First-principles data

cubic Cd3MgO4 (#215) by r²SCAN => formation energy relative to the convex hull 110 meV per atom, cohesion energy 3.61 eV per atom, calculated density 5.87 g cm⁻³
tetragonal GeIn2Se (#122) by r²SCAN+rVV10 => formation energy relative to the convex hull 15 meV per atom, cohesion energy 3.33 eV per atom, calculated density 5.42 g cm⁻³
orthorhombic C4H4O6Pb (#19) by r²SCAN+rVV10 => formation energy relative to the convex hull 133 meV per atom, cohesion energy 4.97 eV per atom, calculated density 4.13 g cm⁻³, formation energy E_f calculated with spin–orbit coupling (SOC) -0.919 eV per atom
MnICl (P21/c) by r²SCAN+U+rVV10 => formation energy relative to the convex hull 19 meV per atom, calculated density 4.09 g cm⁻³, formation energy E_f calculated with spin–orbit coupling (SOC) -1.213 eV per atom
cubic O7TiV2 (#205) by r²SCAN => formation energy relative to the convex hull 0.0 meV per atom, cohesion energy 6.14 eV per atom, calculated density 2.77 g cm⁻³
monoclinic Cm2Cl5 (#15) by r²SCAN => formation energy relative to the convex hull 35 meV per atom, cohesion energy 4.40 eV per atom, calculated density 6.32 g cm⁻³, total magnetic moment 13 μB per formula unit, formation energy E_f calculated with spin–orbit coupling (SOC) -2.346 eV per atom
Rb5GdCr4O16 (P2/m) by r²SCAN => formation energy relative to the convex hull 0.0 meV per atom, cohesion energy 4.84 eV per atom, calculated density 4.05 g cm⁻³
IrClF4 (P21) by r²SCAN+rVV10 => formation energy relative to the convex hull 34 meV per atom, cohesion energy 3.49 eV per atom, calculated density 5.06 g cm⁻³, formation energy E_f calculated with spin–orbit coupling (SOC) -1.441 eV per atom, SOC-corrected cohesive energy 3.39 eV per atom
monoclinic Ba4O12Pu3Sr (#12) by r²SCAN+U => formation energy relative to the convex hull 3 meV per atom, calculated density 7.62 g cm⁻³
Rb2Pu3ZrO12 (R-3) by r²SCAN+U => formation energy relative to the convex hull 117 meV per atom, calculated density 5.99 g cm⁻³
LuVO3 (Pnma) by r²SCAN+U => formation energy relative to the convex hull 0.0 meV per atom, calculated density 8.31 g cm⁻³
triclinic F12MnSb2 (#2) by r²SCAN+U+rVV10 => formation energy relative to the convex hull 0.0 meV per atom, calculated density 4.37 g cm⁻³, formation energy E_f calculated with spin–orbit coupling (SOC) -2.582 eV per atom
CsEr2Cu3Se5 (Cmcm) by r²SCAN (remark: 4f levels left out) => formation energy relative to the convex hull 6 meV per atom, calculated density 6.80 g cm⁻³
Ag(AsF6)2 (P-1) by r²SCAN+rVV10 => formation energy relative to the convex hull 0.0 meV per atom, cohesion energy 3.44 eV per atom, calculated density 4.26 g cm⁻³
triclinic CuKS4U (#2) by r²SCAN => formation energy relative to the convex hull 45 meV per atom, cohesion energy 4.39 eV per atom, calculated density 4.77 g cm⁻³, formation energy E_f calculated with spin–orbit coupling (SOC) -1.253 eV per atom
NaCeON (R-3m) by r²SCAN => formation energy relative to the convex hull 90 meV per atom, cohesion energy 5.07 eV per atom, calculated density 5.60 g cm⁻³
tetragonal CrO6SnTi (#102) by r²SCAN+U => formation energy relative to the convex hull 67 meV per atom, calculated density 5.44 g cm⁻³, formation energy E_f calculated with spin–orbit coupling (SOC) -2.380 eV per atom
trigonal NaO6OsTe (#149) by r²SCAN => formation energy relative to the convex hull 0.0 meV per atom, cohesion energy 4.44 eV per atom, calculated density 6.12 g cm⁻³, formation energy E_f calculated with spin–orbit coupling (SOC) -1.264 eV per atom
monoclinic CoFeO5Y (#14) by r²SCAN+U => formation energy relative to the convex hull 8 meV per atom, calculated density 5.41 g cm⁻³
orthorhombic LuRbSTe2Zn (#63) by r²SCAN+rVV10 => formation energy relative to the convex hull 38 meV per atom, cohesion energy 3.91 eV per atom, calculated density 5.79 g cm⁻³, formation energy E_f calculated with spin–orbit coupling (SOC) -1.369 eV per atom
monoclinic O6Rh2SnTl2 (#12) by r²SCAN => formation energy relative to the convex hull 18 meV per atom, cohesion energy 4.31 eV per atom, calculated density 8.39 g cm⁻³, formation energy E_f calculated with spin–orbit coupling (SOC) -1.068 eV per atom
CsCaCuH4 (P21/m) by r²SCAN => formation energy relative to the convex hull 0.0 meV per atom, cohesion energy 2.71 eV per atom, calculated density 3.49 g cm⁻³
monoclinic ClO4WY (#12) by r²SCAN => formation energy relative to the convex hull 0.0 meV per atom, cohesion energy 6.37 eV per atom, calculated density 5.07 g cm⁻³, formation energy E_f calculated with spin–orbit coupling (SOC) -2.832 eV per atom
Tl2ReBr2Cl4 (I4/mmm) by r²SCAN+rVV10 => formation energy relative to the convex hull 1 meV per atom, cohesion energy 3.34 eV per atom, calculated density 6.11 g cm⁻³, formation energy E_f calculated with spin–orbit coupling (SOC) -0.962 eV per atom